crystal; symmetry; functional; remark; total moment μ_tot [μB per formula unit]
Al₂CoRu₂; I4/mmm, #139; HISS; another spin order may be lower; 2.91
Ru₄BaCsAs₄; P4/mmm, #123; r2SCAN; -; 0.00
Au₅Mo; P6̄2m, #189; PBEsol+SOC; another spin order may be lower; 0.83
YHf7S12; C2/m; r2SCAN; -; 0.00
Li3N; P6/mmm; r2SCAN; -; 0.00
TaMoFe4; P-3m1; TM; doubtful; 3.24
Nb₅Ti₄Li₅SiO₂₅; P1, #1; r2SCAN; -; 0.00
Ru₄GdKGe₄; P4/mmm, #123; PBE; -; 0.00